| Compound | Symmetry | Method | Result |
|---|---|---|---|
| hexagonal ScSb | P6_3/mmc | DFT (LDA) | unit cell volume 97.49 Å³; number of formula units Z 2 |
| orthorhombic HfSi | Cmcm | MS-B86bl | cell volume V 134.9 Å³; number of formula units Z 4; volume per atom 16.86 Å³ |
| Hf3TiS8 | P2/m | rev-vdW-DF2 | unit cell volume (12 atoms) 256.9 Å³ |
| LiZrIrPb | F-43m | TM | unit cell volume (16 atoms) 276.2 Å³ |
| KTa3N5 | Cmcm | DFT-PBE | volume of the conventional unit cell (36 atoms) 451.4 Å³ |
| tetragonal ZnCoPb2S4 | P4/mmm | PET-OMat-S (machine-learned potential) | unit cell volume 204.7 Å³; number of atoms in the cell 8 |
| orthorhombic CrK2O4 | Pnma | DFT-PBEsol | volume of the unit cell (Z = 4) 461.4 Å³ |
| rhombohedral Hg2AsBr | R3m | DFT (LDA) | conventional cell volume (hexagonal axes) 362.0 Å³; number of atoms in the cell 12 |
| Mg3Pt2ZnGa3 | P-62m | DFT-PBEsol | volume of the unit cell (Z = 1) 144.6 Å³; volume per atom 16.07 Å³ |
| monoclinic Ta3Ba2O8 | C2/m | DFT-r2SCAN | unit cell volume 406.3 Å³; number of atoms in the cell 26 |
| KTlAu4Nb2S8 | Pm | PET-MAD-S 1.6 (machine-learned potential) | unit cell volume 426.1 Å³; number of formula units Z 1 |
| rock-salt TiN | Fm-3m | BLYP | unit cell volume (8 atoms) 79.39 Å³; volume per atom 9.924 Å³ |
| rutile TiO2 | - | DFT-r2SCAN | unit cell volume 62.40 Å³; number of atoms in the cell 6; volume per atom 10.40 Å³ |
| orthorhombic Cs2TeS2 | Cmc2_1 | r²SCAN+rVV10 | unit cell volume (20 atoms) 711.4 Å³; volume per atom 35.57 Å³ |
| Hf5Os4Co | P4/mmm | DFT-r2SCAN | unit-cell volume 166.8 Å³; number of atoms in the cell 10; volume per atom 16.68 Å³ |
| CaBrCl | P2/m | MACE-MPA-0 (machine-learned potential) | cell volume V 190.2 Å³; number of atoms in the cell 6; volume per atom 31.70 Å³ |
| trigonal Cd5MgS5Se | P3m1 | DFT-r2SCAN | unit cell volume (Z = 1) 306.7 Å³ |
| rhombohedral Sn2Pb2MgSe5 | R3m | PET-OMat-S (machine-learned potential) | volume of the unit cell (hexagonal axes, Z = 3) 819.5 Å³ |
| hexagonal PtY3Mg3Si2 | P-62m | DFT-PBEsol | conventional cell volume (9 atoms) 187.4 Å³ |
| ZnNiF6 | P312 | r²SCAN+U | conventional cell volume (8 atoms) 85.28 Å³ |
| PbB4O7 | Pmn21 | BEEF-vdW | volume of the conventional unit cell 212.4 Å³; number of formula units Z 2 |
| trigonal GaInNSb | P3m1 | DFT-PBEsol | unit-cell volume (4 atoms) 85.67 Å³ |
| tetragonal ZnSrSe2 | P-4m2 | r²SCAN+rVV10 | volume of the unit cell (Z = 1) 122.2 Å³ |
| perite BiPbO2Cl | - | RPBE | unit cell volume (Z = 4) 437.6 Å³ |
| triclinic C16H30Al2N2O2 | P-1 | r²SCAN+rVV10 | unit cell volume (52 atoms) 441.0 Å³ |
| In3BN4 | Cmc21 | PBE+D3(BJ) | volume of the unit cell (Z = 4) 397.7 Å³; volume per atom 12.43 Å³ |
| trigonal Ge2Au2Te5 | P-3m1 | rVV10 | conventional cell volume 244.6 Å³; number of formula units Z 1 |
| rhombohedral Mo6Ta | R-3m | DFT-PBEsol | volume of the unit cell (hexagonal axes) 327.9 Å³; number of formula units Z 3 |
| orthorhombic Pb4Ni | Fmmm | DFT-HSE06 | volume of the unit cell 545.7 Å³; number of formula units Z 4 |
| rock salt RbF | Fm-3m | HSE06+D3 | unit-cell volume (Z = 4) 173.3 Å³ |
| hexagonal Zn3STe2 | P6_3mc | Stillinger-Weber (force field) | cell volume (12 atoms) 305.9 Å³; volume per atom 25.49 Å³ |
| VFe4Si2 | P42/mnm | DFT-r2SCAN | unit-cell volume (14 atoms) 171.9 Å³ |